DFT results

When the (111) surface of Sc4Tc2AlSi in P4/mmm is calculated with r2SCAN meta-GGA, the γ$_{surf}$ is 1.9 J/m².

When Al$_2$As$_2$GaP in Imm2 is calculated with r2SCAN+D4, the average volume per atom is 22 Å^3/atom.

We ran r2SCAN+rVV10 and r2SCAN on F$_2$HfO$_6$P$_2$ in P-3m1 and found that its vibrational frequency with the highest IR intensity is 1114 cm-1, its integrated intensity of the strongest infrared absorption band is 6801 km/mol, its combined IR intensity of all vibrational modes is 9982 km/mol and its maximum polar-mode LO frequency ω$_{LO}$ is 1298 cm-1.

We ran r2SCAN meta-GGA on Y$_2$NiSn$_6$ intermetallic in Amm2 and found that its average volume per atom is 25 Å^3/atom.

When Sc$_4$RhZn intermetallic in F-43m is calculated with r2SCAN meta-GGA, the number of electrons outside the atoms per formula unit is 0.36.

When W on Sb's site in ZnSb2O6 in P42/mnm is calculated with DD-RSH-CAM (remark: further charges may be stable), the trap level E$_t$ − E$_v$ (0/+1) is 3.45 eV.

We ran r2SCAN meta-GGA on niobium nickel silicide (NbNiSi) in Pnma and found that its E$_{form}$ is -0.8 eV/atom.

When yttrium platinum silicide (Y$_2$Pt$_5$Si$_2$) in P4/mmm is calculated with r2SCAN meta-GGA, the shortest Si–Si distance is 2.34 Å, the first-neighbor distance r(Pt–Si) is 2.40 Å and the first-neighbor distance r(Y–Pt) is 2.93 Å.

We ran r2SCAN meta-GGA on C$_2$Sc$_3$Se$_2$Ti in P3m1 and found that its Sc 3d projected DOS at the Fermi level (states/eV per Sc atom) is 0.47, its Ti 3d projected DOS at the Fermi level (states/eV per Ti atom) is 1.06, its C 2p projected DOS at the Fermi level (states/eV per C atom) is 0.058 and its Se 4p projected DOS at the Fermi level (states/eV per Se atom) is 0.059.

We ran HSE06 hybrid DFT on calcium nickel protactinium oxide (Ca$_2$NiPaO$_6$) in C2/m and found that its magnitude of the largest Ni magnetic moment within atomic spheres is 0.92 μ_B.

When lithium tungsten fluoride (Li$_2$WF$_6$) in P312 is calculated with DFT (PBEsol) (remark: doubtful: the average over energy may be far from the value at the Fermi level itself, and can even change the other way), the N(E) within ~0.4 eV of E$_F$ is 0.899 states/eV per atom.

We ran r2SCAN+U on barium manganese molybdenum oxide (Ba$_3$Mn$_2$MoO$_9$) in P-3m1 and found that its G is 74.9 GPa, its Young's modulus E is 191 GPa, its ν is 0.28, its theoretical density is 6.43 g/cm^3, its inverse volume compressibility is 142 GPa and its universal elastic anisotropy index is 0.71.